DFT results

PBEsol+DMFT at 600 K with a fixed double counting gives AlB2-type CrB2 (P6/mmm) a relative DMFT spectral weight of the magnetic ions at the poorer gap edge (taken as 0 for no gap or a gap set by a wide band) of 0.00 %.
r²SCAN+DMFT at 600 K with a fixed double counting gives TaVFe2SnSb (P-4m2) (double counting: fixed, bands: r2scan, kelvin: 600) a relative DMFT spectral weight of the magnetic ions at the poorer gap edge (taken as 0 for no gap or a gap set by a wide band) of 0.00 %.
r²SCAN+DMFT at 600 K with U = 6.5 eV predicts that CaO4Ti2 (Cmcm) (u: 6.5, double counting: following, bands: r2scan, kelvin: 600) has a relative DMFT spectral weight of the magnetic ions at the poorer gap edge (taken as 0 for no gap or a gap set by a wide band) of 92 %.
r²SCAN+DMFT at 600 K with U = 4 eV predicts that Mo2O4Sr (I4_1/amd) (u: 4.0, double counting: following, bands: r2scan, kelvin: 600) has a relative DMFT spectral weight of the magnetic ions at the poorer gap edge (taken as 0 for no gap or a gap set by a wide band) of 82 %.
PBEsol+DMFT at 600 K predicts that Ba3K5Mo4Nb4O24 (C2) (double counting: following, bands: pbesol, kelvin: 600) has a relative DMFT spectral weight of the magnetic ions at the poorer gap edge (taken as 0 for no gap or a gap set by a wide band) of 0.00 %.
PBEsol+DMFT at 600 K with a fixed double counting gives Co3Ga4Mn (I4/mmm) (double counting: fixed, bands: pbesol, kelvin: 600) a relative DMFT spectral weight of the magnetic ions at the poorer gap edge (taken as 0 for no gap or a gap set by a wide band) of 0.00 % and a DMFT lasting moment m averaged over the Mn sites of 1.49 Bohr magnetons.
r²SCAN+DMFT at 600 K gives Cu2As2O7 (copper pyroarsenate) (Fdd2) (double counting: following, kelvin: 600) a relative DMFT spectral weight of the magnetic ions at the poorer gap edge (taken as 0 for no gap or a gap set by a wide band) of 54 %.
PBEsol+DMFT at 600 K with a fixed double counting gives τ-B6Co21Ta2 a relative DMFT spectral weight of the magnetic ions at the poorer gap edge (taken as 0 for no gap or a gap set by a wide band) of 0.00 % and a DMFT lasting moment m averaged over the Co sites of 0.42 Bohr magnetons.
r²SCAN+DMFT at 600 K with a fixed double counting gives MgNb4FeGa18 (Cmmm) (double counting: fixed, bands: r2scan, kelvin: 600) a relative DMFT spectral weight of the magnetic ions at the poorer gap edge (taken as 0 for no gap or a gap set by a wide band) of 0.00 %.
r²SCAN+DMFT at 600 K gives orthorhombic gadolinium nickelate a relative DMFT spectral weight of the magnetic ions at the poorer gap edge (taken as 0 for no gap or a gap set by a wide band) of 0.00 %.
r²SCAN+DMFT at 600 K with a fixed double counting gives Mn22GaB6 (F-43m) a relative DMFT spectral weight of the magnetic ions at the poorer gap edge (taken as 0 for no gap or a gap set by a wide band) of 0.00 %.
r²SCAN+DMFT at 600 K with a fixed double counting gives CoIn2La6 (C2/m) a relative DMFT spectral weight of the magnetic ions at the poorer gap edge (taken as 0 for no gap or a gap set by a wide band) of 0.00 %.
r²SCAN+DMFT at 600 K with a fixed double counting gives AgCuO2 (C2/m) (double counting: fixed, bands: r2scan, kelvin: 600) a relative DMFT spectral weight of the magnetic ions at the poorer gap edge (taken as 0 for no gap or a gap set by a wide band) of 0.00 %.
PBEsol+DMFT at 600 K with a fixed double counting gives La5CoGa2 (Pbam) a relative DMFT spectral weight of the magnetic ions at the poorer gap edge (taken as 0 for no gap or a gap set by a wide band) of 0.00 %.
r²SCAN+DMFT at 600 K with a fixed double counting predicts that Nb2Te4V (P2_1/m) (double counting: fixed, bands: r2scan, kelvin: 600) has a relative DMFT spectral weight of the magnetic ions at the poorer gap edge (taken as 0 for no gap or a gap set by a wide band) of 0.00 %.
r²SCAN+DMFT at 600 K with a fixed double counting gives FeSi3V12 (Pmmm) (double counting: fixed, kelvin: 600) a relative DMFT spectral weight of the magnetic ions at the poorer gap edge (taken as 0 for no gap or a gap set by a wide band) of 0.00 %.
PBEsol+DMFT at 600 K with a fixed double counting gives NiPt (R-3m) (double counting: fixed, bands: pbesol, kelvin: 600) a relative DMFT spectral weight of the magnetic ions at the poorer gap edge (taken as 0 for no gap or a gap set by a wide band) of 0.00 %.
r²SCAN+DMFT at 600 K with a fixed double counting predicts that Ti3NbIn2N2 (P3m1) (double counting: fixed, bands: r2scan, kelvin: 600) has a relative DMFT spectral weight of the magnetic ions at the poorer gap edge (taken as 0 for no gap or a gap set by a wide band) of 0.00 %.
PBEsol+DMFT at 600 K with a fixed double counting predicts that Al10FeMn (P312) (double counting: fixed, bands: pbesol, kelvin: 600) has a relative DMFT spectral weight of the magnetic ions at the poorer gap edge (taken as 0 for no gap or a gap set by a wide band) of 0.00 %.
PBEsol+DMFT at 600 K with a fixed double counting gives MgCoCu (Imma) (double counting: fixed, bands: pbesol, kelvin: 600) a relative DMFT spectral weight of the magnetic ions at the poorer gap edge (taken as 0 for no gap or a gap set by a wide band) of 0.00 %.
PBEsol+DMFT at 600 K with a fixed double counting predicts that TiFe2Ni4Zn2Al3 (P-3m1) (double counting: fixed, bands: pbesol, kelvin: 600) has a relative DMFT spectral weight of the magnetic ions at the poorer gap edge (taken as 0 for no gap or a gap set by a wide band) of 0.00 %.
PBEsol+DMFT at 600 K with a fixed double counting gives NiPt2V (I4/mmm) (double counting: fixed, kelvin: 600) a relative DMFT spectral weight of the magnetic ions at the poorer gap edge (taken as 0 for no gap or a gap set by a wide band) of 0.00 %.
PBEsol+DMFT at 600 K with U = 3.5 eV and J = 0.49 eV predicts that Mo3N4Zr (Pm-3m) (u: 3.5, j: 0.49, double counting: following, bands: pbesol, kelvin: 600) has a relative DMFT spectral weight of the magnetic ions at the poorer gap edge (taken as 0 for no gap or a gap set by a wide band) of 0.00 %.
r²SCAN+DMFT at 600 K with a fixed double counting gives Ca3Pd2Zn9 (Immm) a relative DMFT spectral weight of the magnetic ions at the poorer gap edge (taken as 0 for no gap or a gap set by a wide band) of 0.00 %.